[r2SCAN] BaMnAgP (P4/nmm): magnetic moment = 0.00 μB/atom
[r2SCAN+rVV10] SnNb2Se4 (P-3m1) (remark: the magnetic order is undecided): magnetic moment = 0.04 μB/atom
[LDA] Ba3Ti2S6 (I4/mmm): magnetic moment = 0.00 μB/atom
[PBE] SrMn2Al9 (P6/mmm): magnetic moment = 0.25 μB/atom
[r2SCAN] CrAu3 (Pm-3m): magnetic moment = 1.16 μB/atom
[HSEsol] δ3-MoN: magnetic moment = 0.00 μB/atom
[r2SCAN] HfPd5Si (P4/mmm): magnetic moment = 0.00 μB/atom
[r2SCAN+U] Rb2GaCrF6 (Fm-3m): magnetic moment = 0.00 μB/atom
[r2SCAN+U] ZnNiSi2O6 (C2/c): magnetic moment = 0.00 μB/atom
[HSE06] Pu2AsP (P4/mmm): magnetic moment = 2.49 μB/atom
[r2SCAN] ZrWMo (Imma): magnetic moment = 0.00 μB/atom
[r2SCAN] LaPd2Au4 (I4/mmm): magnetic moment = 0.00 μB/atom
[r2SCAN+D4] Nb5S4 (I4/m): magnetic moment = 0.00 μB/atom
[r2SCAN] TiFeSi (Pnma): magnetic moment = 0.66 μB/atom
[r2SCAN] WCo (R-3m): magnetic moment = 0.19 μB/atom
[r2SCAN] Co2AgCu (I-4m2): magnetic moment = 0.92 μB/atom
[r2SCAN] Al3SiCN3 (P3m1): magnetic moment = 0.00 μB/atom
[r2SCAN+U] MnAlCrO4 spinel (Imma): magnetic moment = 0.29 μB/atom [experiment: MnAlCrO4 (spinel, Fd-3m): saturation moment per atom 0.179 μB (0 K)]
[r2SCAN+U+rVV10] CsK2MnCl6 (P2_1/c): magnetic moment = 0.40 μB/atom
[PBEsol+SOC] PrNi5 (P6/mmm), +2.4% biaxial strain in the (0001) plane (remark: doubtful): magnetic moment = 0.04 μB/atom
[r2SCAN] TiAlGe (P-62m): magnetic moment = 0.18 μB/atom
[r2SCAN+U] MgMnB2O5 (P-1): magnetic moment = 0.00 μB/atom
[r2SCAN] La4Pd6O19 (I23): magnetic moment = 0.07 μB/atom
[r2SCAN+U] SrFe3(PO4)3 (Imma): magnetic moment = 0.00 μB/atom
[r2SCAN] ScZr4N5 (I4/m): magnetic moment = 0.00 μB/atom
[r2SCAN+U] LiBaNiF6 (Cc): magnetic moment = 0.11 μB/atom
[r2SCAN] V2Rh3Pd (Cmmm): magnetic moment = 0.26 μB/atom
[PBEsol+SOC] NpAlGa (P6/mmm), superlattice with 1/1 periodicity: magnetic moment = 1.02 μB/atom
[LDA] VWO4 (Pmn21): magnetic moment = 0.23 μB/atom
[r2SCAN+rVV10] In2SnO2 (Cmcm): magnetic moment = 0.00 μB/atom
[HSE06] Li2BiSbO6 (C2): magnetic moment = 0.00 μB/atom
[r2SCAN] Ti5Mn4Fe (P4/mmm): magnetic moment = 0.39 μB/atom